Formula  Symmetry  System  Method  Remark  Result
orthorhombic TcCeH$_{4}$  #40  -  r2SCAN  -  splitting between the top valence band and the next same-spin band 0.50 eV
orthorhombic GaInCd$_{2}$Ag$_{4}$  #65  -  PBEsol  -  mean atomic volume 18.1 Å3/atom
GeSi8C  R3m  Pb substituting for Si (site 1 of 8), 1 in 32  PBEsol  -  density of states within about 0.4 eV of the Fermi energy 0.117 states/eV per atom
rhombohedral NiTl$_{2}$Li$_{2}$F$_{6}$  #166  -  r2SCAN+U  -  electron effective mass 0.69 mₑ
monoclinic AlCuSeS  #9  -  HSE06  -  optical permittivity ε$_{opt}$ 5.92; refractive index (RI) 2.43; birefringence magnitude 0.031; reflectance in the transparent region below the gap 0.174; electronic contribution to the polarizability 11.8 Å³ per formula unit
glassy Si$_{21.8}$Al$_{8.5}$P$_{3.8}$O$_{65.9}$  -  -  r2SCAN+rVV10  a learned potential made the glass  mean Born charge of Al 2.71 e; mean Born charge of O -1.61 e; mean Born charge of P 3.50 e; mean Born charge of Si 3.21 e
trigonal Mo$_{2}$WS$_{5}$Te  #156  neutral W-on-Te antisite, relative to the pure elements, supercell of 36 atoms  rVV10  -  ΔE$_{f}$ 3.99 eV
Ca3RhAu2  Pnma  -  r2SCAN  -  nearest-neighbour Rh–Au distance 2.65 angstrom; nearest-neighbour Ca–Rh distance 2.89 angstrom